DFT results

MnSbSe4 [C2/m] (at 300 K) was studied in r²SCAN+rVV10 (remark: metallic, and in good metals electrons carry most of the heat; the lattice part leaves out scattering by electrons, so may be too high), where its lattice component of thermal conductivity (κl) equals 7.2 W/m-K, its isotopically pure lattice thermal conductivity equals 7.3 W/m-K, its lattice thermal conductivity at a grain size of 100 nm equals 4.5 W/m-K, its thermal diffusivity of the lattice equals 4.3 mm²/s, its volumetric specific heat at constant volume equals 1.65 MJ/(m³ K) and its anharmonic phonon line width in % of frequency (heat-capacity-weighted average) equals 1.0.
Within r²SCAN+rVV10, Y2CaSe4 [Imma] (at a temperature of 300 K) is found to have a lattice component of thermal conductivity (κl) of 4.6 W/m-K, an isotopically pure lattice thermal conductivity of 4.7 W/m-K, a lattice thermal conductivity at a grain size of 100 nm of 2.9 W/m-K, a thermal diffusivity of the lattice of 3.3 mm²/s, a volumetric specific heat at constant volume of 1.42 MJ/(m³ K) and an anharmonic phonon line width in % of frequency (heat-capacity-weighted average) of 0.93.
Within r²SCAN, ZrSmF7 [P21/c] (at a temperature of 300 K) is found to have a lattice thermal conductivity (κl) along [100] of 1.6 W/m-K, a LTC along the b-axis of 1.8 W/m-K and a κL along c of 1.8 W/m-K.
Within r²SCAN, DyVO4 [I41/amd] (at 300 K) is found to have a lattice component of thermal conductivity (κl) of 8.3 W/m-K, an isotopically pure lattice thermal conductivity of 8.4 W/m-K, a lattice thermal conductivity at a grain size of 100 nm of 5.6 W/m-K, a thermal diffusivity of the lattice of 3.6 mm²/s, a volumetric specific heat at constant volume of 2.32 MJ/(m³ K) and an anharmonic phonon line width in % of frequency (heat-capacity-weighted average) of 2.1.
WTe2 [P-6m2] (at a temperature of 300 K) was studied in r²SCAN+rVV10, where its lattice thermal conductivity (κl) along [100] equals 29 W/m-K, its LTC along the b-axis equals 29 W/m-K and its κL along c equals 0.95 W/m-K.
Within r²SCAN, VCrMnSe4 [Cm] (at a temperature of 600 K) (remark: metallic, and in good metals electrons carry most of the heat; the lattice part leaves out scattering by electrons, so may be too high) is found to have a lattice thermal conductivity (κl) along [100] of 1.6 W/m-K, a LTC along the b-axis of 1.9 W/m-K and a κL along c of 1.4 W/m-K.
Within r²SCAN+U, YFeTeO6 [P-31c] (at 600 K) is found to have a lattice component of thermal conductivity (κl) of 4.7 W/m-K, an isotopically pure lattice thermal conductivity of 4.7 W/m-K, a lattice thermal conductivity at a grain size of 100 nm of 3.6 W/m-K, a thermal diffusivity of the lattice of 1.5 mm²/s, a volumetric specific heat at constant volume of 3.06 MJ/(m³ K) and an anharmonic phonon line width in % of frequency (heat-capacity-weighted average) of 2.8.
Mg7Cu2O9 [P-1] (at a temperature of 600 K) was studied in r²SCAN, where its lattice thermal conductivity (κl) along [100] equals 6.6 W/m-K, its LTC along the b-axis equals 5.4 W/m-K and its κL along c equals 5.8 W/m-K.
Within r²SCAN+U, FeSr2O3Cl [P4/nmm] (at a temperature of 600 K) is found to have a lattice component of thermal conductivity (κl) of 2.0 W/m-K, an isotopically pure lattice thermal conductivity of 2.0 W/m-K, a lattice thermal conductivity at a grain size of 100 nm of 1.8 W/m-K, a thermal diffusivity of the lattice of 0.81 mm²/s, a volumetric specific heat at constant volume of 2.50 MJ/(m³ K) and an anharmonic phonon line width in % of frequency (heat-capacity-weighted average) of 7.0.
Within r²SCAN, InHf3F15 [R-3c] (at 300 K) is found to have a lattice component of thermal conductivity (κl) of 2.9 W/m-K, an isotopically pure lattice thermal conductivity of 2.9 W/m-K, a lattice thermal conductivity at a grain size of 100 nm of 2.5 W/m-K, a thermal diffusivity of the lattice of 1.0 mm²/s, a volumetric specific heat at constant volume of 2.81 MJ/(m³ K) and an anharmonic phonon line width in % of frequency (heat-capacity-weighted average) of 3.4.
Within r²SCAN, Ru7TiO16 [Immm] (at a temperature of 600 K) is found to have a lattice component of thermal conductivity (κl) of 7.0 W/m-K, an isotopically pure lattice thermal conductivity of 7.0 W/m-K, a lattice thermal conductivity at a grain size of 100 nm of 4.8 W/m-K, a thermal diffusivity of the lattice of 1.9 mm²/s, a volumetric specific heat at constant volume of 3.61 MJ/(m³ K) and an anharmonic phonon line width in % of frequency (heat-capacity-weighted average) of 3.2.
Within r²SCAN+rVV10, GeAsP [P21] (at a temperature of 300 K) is found to have a lattice component of thermal conductivity (κl) of 15 W/m-K, an isotopically pure lattice thermal conductivity of 15 W/m-K, a lattice thermal conductivity at a grain size of 100 nm of 5.7 W/m-K, a thermal diffusivity of the lattice of 8.9 mm²/s, a volumetric specific heat at constant volume of 1.66 MJ/(m³ K) and an anharmonic phonon line width in % of frequency (heat-capacity-weighted average) of 0.51.
Within r²SCAN, AlTeO3F [P21/c] (at a temperature of 600 K) is found to have a lattice thermal conductivity (κl) along [100] of 4.2 W/m-K, a LTC along the b-axis of 4.5 W/m-K and a κL along c of 4.6 W/m-K.
SrLiBO3 [P21/c] (at a temperature of 600 K) was studied in r²SCAN, where its lattice component of thermal conductivity (κl) equals 1.8 W/m-K, its isotopically pure lattice thermal conductivity equals 1.8 W/m-K, its lattice thermal conductivity at a grain size of 100 nm equals 1.6 W/m-K, its thermal diffusivity of the lattice equals 0.59 mm²/s, its volumetric specific heat at constant volume equals 3.08 MJ/(m³ K) and its anharmonic phonon line width in % of frequency (heat-capacity-weighted average) equals 7.5.
Within r²SCAN+U, MgNiTi2O6 [R3] (at 600 K) is found to have a lattice component of thermal conductivity (κl) of 5.2 W/m-K, an isotopically pure lattice thermal conductivity of 5.3 W/m-K, a lattice thermal conductivity at a grain size of 100 nm of 4.0 W/m-K, a thermal diffusivity of the lattice of 1.4 mm²/s, a volumetric specific heat at constant volume of 3.74 MJ/(m³ K) and an anharmonic phonon line width in % of frequency (heat-capacity-weighted average) of 4.5.
CuCr3O8 [C2/m] (at 600 K) was studied in r²SCAN+U, where its lattice thermal conductivity (κl) along [100] equals 2.1 W/m-K, its LTC along the b-axis equals 2.6 W/m-K and its κL along c equals 1.3 W/m-K.
Within r²SCAN+U, Mn4Nd8Ba5O21 [I4/m] (at a temperature of 300 K) is found to have a lattice component of thermal conductivity (κl) of 1.1 W/m-K, an isotopically pure lattice thermal conductivity of 1.1 W/m-K, a lattice thermal conductivity at a grain size of 100 nm of 1.1 W/m-K, a thermal diffusivity of the lattice of 0.50 mm²/s, a volumetric specific heat at constant volume of 2.26 MJ/(m³ K) and an anharmonic phonon line width in % of frequency (heat-capacity-weighted average) of 7.4.
PdK2H4 [I4/mmm] (at a temperature of 300 K) was studied in r²SCAN, where its lattice component of thermal conductivity (κl) equals 3.1 W/m-K, its isotopically pure lattice thermal conductivity equals 3.1 W/m-K, its lattice thermal conductivity at a grain size of 100 nm equals 2.4 W/m-K, its thermal diffusivity of the lattice equals 2.3 mm²/s, its volumetric specific heat at constant volume equals 1.35 MJ/(m³ K) and its anharmonic phonon line width in % of frequency (heat-capacity-weighted average) equals 7.5.
ZnP2S6 [C2/c] (at a temperature of 300 K) was studied in r²SCAN, where its lattice thermal conductivity (κl) along [100] equals 2.8 W/m-K, its LTC along the b-axis equals 2.3 W/m-K and its κL along c equals 2.9 W/m-K.
MnAsS4 [C2/m] (at a temperature of 600 K) was studied in r²SCAN+rVV10 (remark: metallic, and in good metals electrons carry most of the heat; the lattice part leaves out scattering by electrons, so may be too high), where its lattice thermal conductivity (κl) along [100] equals 1.2 W/m-K, its LTC along the b-axis equals 10 W/m-K and its κL along c equals 10 W/m-K.
Within r²SCAN, CrGaS3 [C2/c] (at a temperature of 600 K) is found to have a lattice thermal conductivity (κl) along [100] of 2.8 W/m-K, a LTC along the b-axis of 3.4 W/m-K and a κL along c of 4.4 W/m-K.
Within r²SCAN, Cd2Ge2AsP3 [C2] (at a temperature of 300 K) is found to have a lattice thermal conductivity (κl) along [100] of 10 W/m-K, a LTC along the b-axis of 9.8 W/m-K and a κL along c of 11 W/m-K.
T′-phase CuPr2O4 (at a temperature of 600 K) was studied in r²SCAN, where its lattice thermal conductivity (κl) along [100] equals 4.5 W/m-K, its LTC along the b-axis equals 4.5 W/m-K and its κL along c equals 2.1 W/m-K.
hexagonal-diamond Ge [P63/mmc] (at a temperature of 600 K) was studied in r²SCAN, where its lattice thermal conductivity (κl) along [100] equals 24 W/m-K, its LTC along the b-axis equals 24 W/m-K and its κL along c equals 21 W/m-K.
Within r²SCAN, MgCrO4 [Cmcm] (at 600 K) is found to have a lattice component of thermal conductivity (κl) of 4.5 W/m-K, an isotopically pure lattice thermal conductivity of 4.6 W/m-K, a lattice thermal conductivity at a grain size of 100 nm of 3.9 W/m-K, a thermal diffusivity of the lattice of 1.5 mm²/s, a volumetric specific heat at constant volume of 3.06 MJ/(m³ K) and an anharmonic phonon line width in % of frequency (heat-capacity-weighted average) of 3.5.
Within r²SCAN, BiGd6O12 [R-3] (at a temperature of 600 K) (remark: metallic, and in good metals electrons carry most of the heat; the lattice part leaves out scattering by electrons, so may be too high) is found to have a lattice component of thermal conductivity (κl) of 2.9 W/m-K, an isotopically pure lattice thermal conductivity of 2.9 W/m-K, a lattice thermal conductivity at a grain size of 100 nm of 2.3 W/m-K, a thermal diffusivity of the lattice of 1.1 mm²/s, a volumetric specific heat at constant volume of 2.73 MJ/(m³ K) and an anharmonic phonon line width in % of frequency (heat-capacity-weighted average) of 4.5.
ordered Sr0.5Ca0.5P [P-62m] (at a temperature of 600 K) was studied in r²SCAN+rVV10, where its lattice thermal conductivity (κl) along [100] equals 2.7 W/m-K, its LTC along the b-axis equals 2.7 W/m-K and its κL along c equals 2.9 W/m-K.
Within r²SCAN+U, LiCrP2O7 [P21] (at 300 K) is found to have a lattice thermal conductivity (κl) along [100] of 7.1 W/m-K, a LTC along the b-axis of 5.7 W/m-K and a κL along c of 5.7 W/m-K.
Within r²SCAN, Ni3Ta2S8 [Pbam] (at a temperature of 300 K) is found to have a lattice thermal conductivity (κl) along [100] of 7.1 W/m-K, a LTC along the b-axis of 4.7 W/m-K and a κL along c of 38 W/m-K.
Within r²SCAN, CuLuO2 [P63/mmc] (at a temperature of 600 K) is found to have a lattice thermal conductivity (κl) along [100] of 8.5 W/m-K, a LTC along the b-axis of 8.5 W/m-K and a κL along c of 9.5 W/m-K.
Within r²SCAN, Sc4MnMgS8 [R3m] (at a temperature of 600 K) is found to have a lattice thermal conductivity (κl) along [100] of 2.5 W/m-K, a LTC along the b-axis of 2.5 W/m-K and a κL along c of 2.1 W/m-K.
vacancy-ordered double perovskite PtCs2Cl6 (at a temperature of 300 K) was studied in r²SCAN+rVV10, where its lattice component of thermal conductivity (κl) equals 0.98 W/m-K, its isotopically pure lattice thermal conductivity equals 0.99 W/m-K, its lattice thermal conductivity at a grain size of 100 nm equals 0.80 W/m-K, its thermal diffusivity of the lattice equals 0.73 mm²/s, its volumetric specific heat at constant volume equals 1.35 MJ/(m³ K) and its anharmonic phonon line width in % of frequency (heat-capacity-weighted average) equals 3.1.